Calculated properties

According to DFT-r2SCAN, Y3Ge5 in Fdd2 has an E_surf for the lowest-energy termination of the most easily formed face of 0.79 J/m2 and an electron work function for the energetically most favorable surface orientation and termination of 3.97 eV. According to DFT-r2SCAN, Nb4MoSn2Si in I4/mcm has an E_surf for the lowest-energy termination of the most easily formed face of 0.82 J/m2 and an electron work function for the energetically most favorable surface orientation and termination of 4.52 eV.